Computed values

crystal & symmetry & method & result \\
\hline
tetragonal BaAl$_2$ZrO$_6$ & I$\bar{4}$2m, No. 121 & MACE-MPA-0+D3(BJ) (machine-learned potential) & cell volume 218.3 Å³; number of atoms in the cell 20 \\
hexagonal SiO$_2$ & P6$_3$/mmc, No. 194 & DFT-r2SCAN & conventional cell volume (Z = 6) 377.8 Å³; volume per atom 20.99 Å³ \\
monoclinic Al$_3$PAs$_2$ & Cm, No. 8 & DFT-PBE & unit cell volume 542.4 Å³; number of atoms in the cell 24 \\
Ti3MoAl2 & Cmmm & PET-MAD-S 1.6 (machine-learned potential) & cell volume V 383.4 Å³; number of formula units Z 4 \\
cubic HgFe$_2$O$_4$ & Fd$\bar{3}$m, No. 227 & r²SCAN+U & cell volume 683.8 Å³; number of atoms in the cell 56 \\
CaAgAs & P4/nmm & DFT-r2SCAN & volume of the conventional unit cell 131.4 Å³; number of atoms in the cell 6 \\
rhombohedral CsSbF$_6$ & R$\bar{3}$, No. 148 & DFT-r2SCAN & unit cell volume (hexagonal axes) 433.7 Å³; number of atoms in the cell 24 \\
VFe2Co & F-43m & DFT-r2SCAN & unit cell volume (Z = 4) 188.5 Å³ \\